DFT results

hybrid DFT (HSE06) predicts that a (0 0 1) slab of thenardite-type silver sulfate (terminated by 2 O over Ag2S, from the bulk band edges) has a surface EA of 4.11 eV. hybrid DFT (HSE06) predicts that a (10-14) slab of rhombohedral Ga3Bi5Cl12 (R-3c, No. 167) (terminated by Cl over Ga, Cl, Cl, BiCl, Cl, Cl and Bi, from the bulk band edges) has a surface EA of 5.04 eV. hybrid DFT (HSE06) gives a (1 1 0) slab of orthorhombic CdAg2GeS4 (Pna2_1, No. 33) (terminated by CdGeS2 over AgCdS, from the bulk band edges) a surface EA of 4.63 eV. hybrid DFT (HSE06) gives a (2 1 1) slab of quadruple perovskite Al4Mn3YO12 (terminated by O over MnAl (out of YMnAl2) and O, from the bulk band edges) a surface EA of 3.62 eV. hybrid DFT (HSE06) gives a (1 0 0) slab of 2-manganese tetraphosphide (terminated by P over P and P, from the bulk band edges) a surface EA of 4.18 eV. hybrid DFT (HSE06) predicts that a (0 0 1) slab of monoclinic BaSnAs2O8 (C2/m, No. 12) (terminated by a half layer of Ba over O, from the bulk band edges) has a surface EA of 0.78 eV. r²SCAN+D3(BJ)+SOC predicts that a (1 0 0) slab of tetragonal InBa2O3Br (P4/nmm, No. 129) (film 10.6 angstroms in thickness) has a surface EA of 2.86 eV. hybrid DFT (HSE06) gives a (1 1 0) slab of cubic IrNaK2H6 (Fm-3m, No. 225) (film 8.5 angstroms in thickness) a surface EA of 2.05 eV. DFT (r2SCAN) gives a (1 0 0) slab of tetragonal MoIn2O6 (P4_2/mnm, No. 136) (terminated by O over 2 O, from the bulk band edges) a surface EA of 6.47 eV. hybrid DFT (HSE06) predicts that the (100) surface of AgSbSe2F6 (C2/c) (ending in Se over F, from the bulk band edges) has a surface EA of 3.70 eV. DFT (r2SCAN) gives the (11-20) surface of BaBAsO5 (P3121) (ending in 2 O over 2 O, Ba2As2, 2 O, B (out of BaBAs), O, 2 O, half a plane of O and 2 B, from the bulk band edges) a surface EA of 2.63 eV. r²SCAN-L gives a (110)-oriented slab of magnesium metagermanate (approx. thickness 8 Å, S instead of the outermost O) an EA of 5.07 eV. r²SCAN+rVV10 predicts that a (11-20) slab of rhombohedral Zn3BeSe4 (R3m, No. 160) (film 9.7 angstroms in thickness) has a surface EA of 3.37 eV. hybrid DFT (HSE06) gives a (0 1 0) slab of monoclinic zinc metaborate (C2/c, No. 15) (terminated by Zn over 2 O, from the bulk band edges) a surface EA of 1.49 eV. hybrid DFT (HSE06) predicts that a (0 1 1) slab of monoclinic sodium hydrogen selenate (P2_1/c, No. 14) (terminated by O over O and O, from the bulk band edges) has a surface EA of 3.28 eV. DFT (r2SCAN) gives a (1 0 1) slab of tetragonal SnZn2GeP4 (I-4, No. 82) (terminated by a half layer of P over Zn, from the bulk band edges) a surface EA of 3.50 eV.